First-principles data

Within r2SCAN+rVV10, W2Si3As3TeS3 in P-6 is found to have a total magnetic moment of 0.00 μB per formula unit. Within HSE, NaUN2 in R-3m is found to have a total magnetic moment per formula unit of 0.00 μB. CuAl2PN4 in I-42m was studied in r2SCANh, where its net moment equals 0.00 μB/formula unit. B2 LuIr was studied in GGA-PBE, where its total spin moment per formula unit equals 0.00 μB. YMnSi in P4/nmm was studied in SCAN, where its net moment equals 0.00 μB/formula unit. TiTa2Os3Si3 in Ima2 was studied in GGA-PBE, where its total spin moment equals 0.00 μB/formula unit. CrNb2S4 in Cc was studied in r2SCAN+rVV10 (remark: the magnetic order is undecided), where its magnetic moment equals 0.00 μB per formula unit. FeRhCo4 in Amm2 was studied in LDA (remark: another spin order may be lower), where its magnetic moment per formula unit equals 8.15 μB. Zr2FeNi in Pmma was studied in r²SCAN (remark: the magnetic order is undecided), where its net magnetic moment equals 1.53 μB/formula unit. Within r²SCAN, NaLi2Mg2F7 in I4/mmm is found to have a total magnetic moment of 0.00 μB per formula unit. Within r²SCAN, Hf6FeTe2 in P-62m (remark: the magnetic order is undecided) is found to have a total spin moment of 0.60 μB/formula unit. Within r2SCANh, CaGeO3 perovskite in Pnma is found to have a total spin moment of 0.00 μB per formula unit.